Computed values

[hybrid DFT (HSE06)] β-trisilicon tetranitride, P_Si-B_Si pair (remark: some electrons of B_Si–P_Si(-4) may be the host's own; B_Si–P_Si(-4) may not be converged): metastable transition level above valence band (-3/-4) = 5.58 eV, metastable transition level below conduction band (-3/-4) = 0.20 eV
[DFT (r2SCAN)] β-gallia, Sn_Ga-C_O pair: metastable transition level above valence band (+4/+3) = 0.80 eV, metastable transition level above valence band (+3/+2) = 1.25 eV, metastable transition level above valence band (+2/+1) = 0.58 eV, metastable transition level above valence band (+1/0) = 2.15 eV, metastable transition level above valence band (0/-1) = 2.40 eV
[hybrid DFT (HSE06)] baddeleyite-type hafnium dioxide, Ta_Hf-N_O pair (remark: the host may rearrange around N_O–Ta_Hf(+5)): metastable transition level above valence band (+5/+4) = 0.97 eV, metastable transition level below conduction band (+5/+4) = 4.72 eV
[DFT (r2SCAN)] hafnium zirconate (HfZrO₄) (space group Pc), Ga_Hf defect, ordered alloy (remark: some electrons of Ga_Hf(-3) may be the host's own; the host may rearrange around Ga_Hf(-3)): metastable transition level above valence band (-2/-3) = 4.42 eV
[hybrid DFT (HSE06)] 4H-carborundum, Nᵢ-Nᵢ pair: metastable transition level above valence band (+1/0) = 1.23 eV, metastable transition level below conduction band (+1/0) = 1.91 eV, metastable transition level above valence band (-1/-2) = 2.18 eV, metastable transition level below conduction band (-1/-2) = 0.96 eV
[DFT (r2SCAN)] zircon-type hafnium(IV) silicate, V_O-V_Hf pair (remark: the host may rearrange around v_Hf–v_O(+2)): metastable transition level above valence band (+2/+1) = 0.20 eV